At the DFT-LDA level, NbW2 [I4/mmm] shows a wavenumber of the lowest-lying optical phonon at the Brillouin zone centre (negative if imaginary) of 155.1 cm⁻¹.